First-principles data

- fluorite CdF2 in Fm-3m: r2SCAN distance between the nearest cadmium and fluorine atoms 2.33 Å
- Mg5AgAu6 in Immm, orthorhombic: r2SCAN distance between the nearest magnesium and gold atoms 2.78 Å, distance between the nearest silver and gold atoms 2.88 Å